Mg$_{2}$Y$_{2}$Rh$_{4}$SnSi$_{3}$ (C2/m, No. 12) (P-1-ordered, unlike-pair fraction 46%) was studied in vdW-DF2 (remark: doubtful: it includes the strain energy of another functional's geometry), where its energy relative to the Cm order equals -5.958 meV/atom.